First-principles data

[r2SCAN meta-GGA] Ta3NbW2 (P4/mmm): distance to the convex hull = 13 meV/atom, E_coh = 7.77 eV/atom, density of states at the Fermi energy = 0.95 per eV per atom, bare linear specific-heat coefficient γb = 13.44 mJ/(mol K²), mass density = 16.13 g/cm^3, formation energy E_f calculated with spin–orbit coupling (SOC) = -0.061 eV/atom
[PBEsol+DMFT] corundum V2O3 (R-3c): γ = 45.685 mJ/(mol K²)
[r2SCAN meta-GGA] hexagonal Ga₃Ni₂RhTi₃ (P6̄2m, no. 189): distance to the convex hull = 26 meV/atom, E_coh = 4.78 eV/atom, density of states at the Fermi energy = 0.45 per eV per atom, bare linear specific-heat coefficient γb = 9.45 mJ/(mol K²), mass density = 7.54 g/cm^3
[r2SCAN+rVV10] monoclinic CrSe₄Tl₅ (C2/m, no. 12): distance to the convex hull = 57 meV/atom, E_coh = 3.12 eV/atom, density of states at the Fermi energy = 0.02 per eV per atom, bare linear specific-heat coefficient γb = 0.5 mJ/(mol K²), mass density = 8.33 g/cm^3, formation energy E_f calculated with spin–orbit coupling (SOC) = -0.437 eV/atom
[r2SCAN meta-GGA] tetragonal InMoRh₂ (P4/mmm, no. 123): distance to the convex hull = 57 meV/atom, E_coh = 5.02 eV/atom, density of states at the Fermi energy = 0.52 per eV per atom, bare linear specific-heat coefficient γb = 4.88 mJ/(mol K²), mass density = 11.18 g/cm^3
[DFT (PBEsol)] monoclinic ordered Ga₀.₅Al₀.₅Sb (P2₁/m, no. 11): lowest optical phonon frequency at Γ (imaginary shown as negative) = 33.27 1/cm, orientation-averaged linear thermal expansion coefficient αL(300 K) = 5.509 ppm/K, Grüneisen coefficient at a temperature of 300 K = 0.629, heat capacity at 300 K under constant pressure = 46.84 J/(mol K), S at 298.15 K = 73.08 J/(mol K)
[r2SCAN meta-GGA] orthorhombic BNNb₂ (Cmcm, no. 63): constant-volume heat capacity (Cv, 50 K) = 6.4 J/(mol K), constant-volume heat capacity (Cv, 100 K) = 26.8 J/(mol K), constant-volume heat capacity (Cv, 200 K) = 57.2 J/(mol K), constant-volume heat capacity (Cv, 298 K) = 74.4 J/(mol K), constant-volume heat capacity (Cv, 600 K) = 92.0 J/(mol K), constant-volume heat capacity (Cv, 1000 K) = 96.8 J/(mol K)
[r2SCAN+rVV10] CsCl-type CsBr (Pm-3m): constant-volume heat capacity (Cv, 50 K) = 37.0 J/(mol K), constant-volume heat capacity (Cv, 100 K) = 46.0 J/(mol K), constant-volume heat capacity (Cv, 200 K) = 48.8 J/(mol K), constant-volume heat capacity (Cv, 298 K) = 49.4 J/(mol K), constant-volume heat capacity (Cv, 600 K) = 49.8 J/(mol K), constant-volume heat capacity (Cv, 1000 K) = 49.8 J/(mol K) [experiment: heat capacity 51.8 J/(mol K) (298 K)]